Calculations on Ba3In2O5F2 (I4/mmm) with HSE06 yield a static dielectric constant ε0 of 28.2. Calculations on CrPSe3 (C2/m) with r²SCAN+rVV10 yield a crystallographic density Dx of 4.78 g/cm3, an energy above the convex hull of competing phases of 71 meV atom⁻¹, a cohesive energy Ec of 3.48 eV atom⁻¹ and a N(EF) of 0.36 per eV per atom. With r²SCAN, we obtain for AlGeSbTe (P3m1) a theoretical Eg of 0.95 eV. Calculations on Li6Co7Al16 (Fm-3m) with r²SCAN, from the optical spectrum yield an ωp,intra of 2.92 eV.